{"formula": "Mg2BaGe2", "sg": "I4/mmm", "case": "hole carriers", "xc": "HSE06+SOC", "thermopower at room temperature for a doping level of 1e+18 cm⁻³ [uV/K]": 0, "thermopower at room temperature for a doping level of 1e+19 cm⁻³ [uV/K]": 0, "thermopower at room temperature for a doping level of 1e+20 cm⁻³ [uV/K]": 2, "thermopower at room temperature for a doping level of 1e+21 cm⁻³ [uV/K]": 12}
{"formula": "HfMg2O4", "sg": "Fd-3m", "case": "electron carriers", "xc": "HSE06+SOC", "thermopower at room temperature for a doping level of 1e+18 cm⁻³ [uV/K]": -373, "thermopower at room temperature for a doping level of 1e+19 cm⁻³ [uV/K]": -185, "thermopower at room temperature for a doping level of 1e+20 cm⁻³ [uV/K]": -55}
{"formula": "magnesium germanium nitride (MgGeN2)", "sg": "I-42d", "case": "electron carriers", "xc": "r2SCAN+SOC", "thermopower at room temperature for a doping level of 1e+18 cm⁻³ [uV/K]": -317, "thermopower at room temperature for a doping level of 1e+19 cm⁻³ [uV/K]": -138, "thermopower at room temperature for a doping level of 1e+20 cm⁻³ [uV/K]": -37}
{"formula": "BaSi6ON8", "sg": "Imm2", "case": "electron carriers", "xc": "HSE06+SOC", "thermopower at room temperature for a doping level of 1e+18 cm⁻³ [uV/K]": -591, "thermopower at room temperature for a doping level of 1e+19 cm⁻³ [uV/K]": -394, "thermopower at room temperature for a doping level of 1e+20 cm⁻³ [uV/K]": -215, "thermopower at room temperature for a doping level of 1e+21 cm⁻³ [uV/K]": -95}
{"formula": "C4H14F5InN2", "sg": "Ibam", "case": "electron carriers", "xc": "HSE06+SOC", "thermopower at room temperature for a doping level of 1e+18 cm⁻³ [uV/K]": -547, "thermopower at room temperature for a doping level of 1e+19 cm⁻³ [uV/K]": -350, "thermopower at room temperature for a doping level of 1e+20 cm⁻³ [uV/K]": -166, "thermopower at room temperature for a doping level of 1e+21 cm⁻³ [uV/K]": -43}
{"formula": "Li3BP2O8", "sg": "P-1", "case": "hole carriers", "xc": "HSE06+SOC", "remark": "The holes are so heavy that they may hop rather than move in bands, which the calculation assumes", "thermopower at room temperature for a doping level of 1e+18 cm⁻³ [uV/K]": 748, "thermopower at room temperature for a doping level of 1e+19 cm⁻³ [uV/K]": 549, "thermopower at room temperature for a doping level of 1e+20 cm⁻³ [uV/K]": 351, "thermopower at room temperature for a doping level of 1e+21 cm⁻³ [uV/K]": 158}
{"formula": "CuYCaSeS2", "sg": "Cmcm", "case": "electron carriers", "xc": "HSE06+SOC", "thermopower at room temperature for a doping level of 1e+18 cm⁻³ [uV/K]": -473, "thermopower at room temperature for a doping level of 1e+19 cm⁻³ [uV/K]": -278, "thermopower at room temperature for a doping level of 1e+20 cm⁻³ [uV/K]": -106, "thermopower at room temperature for a doping level of 1e+21 cm⁻³ [uV/K]": -26}
{"formula": "Bi2Ba5OTe", "sg": "P4/mmm", "case": "hole carriers", "xc": "r2SCAN+SOC", "remark": "The undoped crystal's own electrons and holes change the coefficient by 10 μV/K or more up to 10¹⁸ per cm³ at 600 K and up to 10¹⁹ at 900 K, and the second set's often at heavier doping and lower temperature too. Those values hang on the gap, and on giving electrons and holes the same relaxation time. r2SCAN usually makes a gap too narrow", "thermopower at room temperature for a doping level of 1e+18 cm⁻³ [uV/K]": 326, "thermopower at room temperature for a doping level of 1e+19 cm⁻³ [uV/K]": 148, "thermopower at room temperature for a doping level of 1e+20 cm⁻³ [uV/K]": 28}
{"formula": "Sb3AsTe6", "sg": "P21/m", "case": "holes", "xc": "r2SCAN+SOC", "remark": "The undoped crystal's own electrons and holes change the coefficient by 10 μV/K or more up to 10¹⁹ per cm³ at 300 K, up to 10²⁰ at 600 K and up to 10²⁰ at 900 K, and the second set's often at heavier doping and lower temperature too. Those values, of which some even have their sign reversed, hang on the gap, and on giving electrons and holes the same relaxation time. r2SCAN usually makes a gap too narrow. HSE06 gives these bands a gap of 0.28 eV", "thermopower at room temperature for a doping level of 1e+18 cm⁻³ [uV/K]": -74, "thermopower at room temperature for a doping level of 1e+19 cm⁻³ [uV/K]": 292, "thermopower at room temperature for a doping level of 1e+20 cm⁻³ [uV/K]": 176, "thermopower at room temperature for a doping level of 1e+21 cm⁻³ [uV/K]": 35}
{"formula": "calcium peroxide (CaO2)", "sg": "Pna2_1", "case": "hole carriers", "xc": "r2SCAN+SOC", "remark": "The holes are so heavy that they may hop rather than move in bands, which the calculation assumes", "thermopower at room temperature for a doping level of 1e+18 cm⁻³ [uV/K]": 789, "thermopower at room temperature for a doping level of 1e+19 cm⁻³ [uV/K]": 591, "thermopower at room temperature for a doping level of 1e+20 cm⁻³ [uV/K]": 394, "thermopower at room temperature for a doping level of 1e+21 cm⁻³ [uV/K]": 204}
{"formula": "LiAlPO5H", "sg": "P-1", "case": "hole carriers", "xc": "r2SCAN+SOC", "thermopower at room temperature for a doping level of 1e+18 cm⁻³ [uV/K]": 737, "thermopower at room temperature for a doping level of 1e+19 cm⁻³ [uV/K]": 539, "thermopower at room temperature for a doping level of 1e+20 cm⁻³ [uV/K]": 341, "thermopower at room temperature for a doping level of 1e+21 cm⁻³ [uV/K]": 149}
{"formula": "NbSr3LiO6", "sg": "R-3c", "case": "hole carriers", "xc": "r2SCAN+SOC", "thermopower at room temperature for a doping level of 1e+18 cm⁻³ [uV/K]": 725, "thermopower at room temperature for a doping level of 1e+19 cm⁻³ [uV/K]": 527, "thermopower at room temperature for a doping level of 1e+20 cm⁻³ [uV/K]": 330, "thermopower at room temperature for a doping level of 1e+21 cm⁻³ [uV/K]": 146}
{"formula": "GaInZnTe2Se2", "sg": "C2", "case": "hole carriers", "xc": "r2SCAN+SOC", "thermopower at room temperature for a doping level of 1e+18 cm⁻³ [uV/K]": 388, "thermopower at room temperature for a doping level of 1e+19 cm⁻³ [uV/K]": 207, "thermopower at room temperature for a doping level of 1e+20 cm⁻³ [uV/K]": 85, "thermopower at room temperature for a doping level of 1e+21 cm⁻³ [uV/K]": 52}
{"formula": "PrKTe2", "sg": "R-3m", "case": "hole carriers", "xc": "hybrid DFT (HSE06)", "thermopower at room temperature for a doping level of 1e+18 cm⁻³ [uV/K]": 496, "thermopower at room temperature for a doping level of 1e+19 cm⁻³ [uV/K]": 301, "thermopower at room temperature for a doping level of 1e+20 cm⁻³ [uV/K]": 130, "thermopower at room temperature for a doping level of 1e+21 cm⁻³ [uV/K]": 35}
{"formula": "TlBS2", "sg": "R-3m", "case": "electron carriers", "xc": "r2SCAN+SOC", "thermopower at room temperature for a doping level of 1e+18 cm⁻³ [uV/K]": -594, "thermopower at room temperature for a doping level of 1e+19 cm⁻³ [uV/K]": -396, "thermopower at room temperature for a doping level of 1e+20 cm⁻³ [uV/K]": -200, "thermopower at room temperature for a doping level of 1e+21 cm⁻³ [uV/K]": -25}
{"formula": "Ge5Si11", "sg": "P1", "case": "holes", "xc": "r2SCAN+SOC", "remark": "The undoped crystal's own electrons and holes change the coefficient by 10 μV/K or more up to 10¹⁹ per cm³ at 900 K, and the second set's often at heavier doping and lower temperature too. Those values hang on the gap, and on giving electrons and holes the same relaxation time. r2SCAN usually makes a gap too narrow. HSE06 gives these bands a gap of 1.03 eV", "thermopower at room temperature for a doping level of 1e+18 cm⁻³ [uV/K]": 454, "thermopower at room temperature for a doping level of 1e+19 cm⁻³ [uV/K]": 269, "thermopower at room temperature for a doping level of 1e+20 cm⁻³ [uV/K]": 127, "thermopower at room temperature for a doping level of 1e+21 cm⁻³ [uV/K]": 28}
{"formula": "yttrium scandate (YScO3)", "sg": "Ibca", "case": "electron carriers", "xc": "HSE06+SOC", "thermopower at room temperature for a doping level of 1e+18 cm⁻³ [uV/K]": -450, "thermopower at room temperature for a doping level of 1e+19 cm⁻³ [uV/K]": -256, "thermopower at room temperature for a doping level of 1e+20 cm⁻³ [uV/K]": -95, "thermopower at room temperature for a doping level of 1e+21 cm⁻³ [uV/K]": -25}
{"formula": "PtCs2H6", "sg": "Fm-3m", "case": "electron carriers", "xc": "r2SCAN+SOC", "thermopower at room temperature for a doping level of 1e+18 cm⁻³ [uV/K]": -597, "thermopower at room temperature for a doping level of 1e+19 cm⁻³ [uV/K]": -400, "thermopower at room temperature for a doping level of 1e+20 cm⁻³ [uV/K]": -210, "thermopower at room temperature for a doping level of 1e+21 cm⁻³ [uV/K]": -70}
{"formula": "GaInCu2Se4", "sg": "I-42m", "case": "electron carriers", "xc": "HSE06+SOC", "thermopower at room temperature for a doping level of 1e+18 cm⁻³ [uV/K]": -203, "thermopower at room temperature for a doping level of 1e+19 cm⁻³ [uV/K]": -68, "thermopower at room temperature for a doping level of 1e+20 cm⁻³ [uV/K]": -33}
{"formula": "TaRhSn", "sg": "F-43m", "case": "electrons", "xc": "r2SCAN+SOC", "remark": "The undoped crystal's own electrons and holes change the coefficient by 10 μV/K or more up to 10¹⁸ per cm³ at 900 K, and the second set's often at heavier doping and lower temperature too. Those values hang on the gap, and on giving electrons and holes the same relaxation time. HSE06 gives these bands a gap of 1.45 eV", "thermopower at room temperature for a doping level of 1e+18 cm⁻³ [uV/K]": -456, "thermopower at room temperature for a doping level of 1e+19 cm⁻³ [uV/K]": -263, "thermopower at room temperature for a doping level of 1e+20 cm⁻³ [uV/K]": -100, "thermopower at room temperature for a doping level of 1e+21 cm⁻³ [uV/K]": -26}
{"formula": "Al5Mo", "sg": "P6_322", "case": "hole carriers", "xc": "r2SCAN+SOC", "remark": "The undoped crystal's own electrons and holes change the coefficient by 10 μV/K or more up to 10²¹ per cm³ at 300 K, up to 10²¹ at 600 K and up to 10²¹ at 900 K, and the second set's often at heavier doping and lower temperature too. Those values, of which some even have their sign reversed, hang on the overlap, and on giving electrons and holes the same relaxation time. HSE06 gives these bands no gap", "thermopower at room temperature for a doping level of 1e+18 cm⁻³ [uV/K]": 0, "thermopower at room temperature for a doping level of 1e+19 cm⁻³ [uV/K]": 0, "thermopower at room temperature for a doping level of 1e+20 cm⁻³ [uV/K]": 0, "thermopower at room temperature for a doping level of 1e+21 cm⁻³ [uV/K]": -1}
{"formula": "BaTi4O9", "sg": "Pmmn", "case": "holes", "xc": "r2SCAN+SOC", "remark": "The holes are so heavy that they may hop rather than move in bands, which the calculation assumes", "thermopower at room temperature for a doping level of 1e+18 cm⁻³ [uV/K]": 761, "thermopower at room temperature for a doping level of 1e+19 cm⁻³ [uV/K]": 562, "thermopower at room temperature for a doping level of 1e+20 cm⁻³ [uV/K]": 366, "thermopower at room temperature for a doping level of 1e+21 cm⁻³ [uV/K]": 184}
{"formula": "epsilon-bismuth oxide", "case": "electron carriers", "xc": "r2SCAN+SOC", "thermopower at room temperature for a doping level of 1e+18 cm⁻³ [uV/K]": -460, "thermopower at room temperature for a doping level of 1e+19 cm⁻³ [uV/K]": -266, "thermopower at room temperature for a doping level of 1e+20 cm⁻³ [uV/K]": -104}
{"formula": "Hf2Ba3O5S2", "sg": "I4/mmm", "case": "electron carriers", "xc": "r2SCAN+SOC", "thermopower at room temperature for a doping level of 1e+18 cm⁻³ [uV/K]": -543, "thermopower at room temperature for a doping level of 1e+19 cm⁻³ [uV/K]": -346, "thermopower at room temperature for a doping level of 1e+20 cm⁻³ [uV/K]": -160, "thermopower at room temperature for a doping level of 1e+21 cm⁻³ [uV/K]": -38}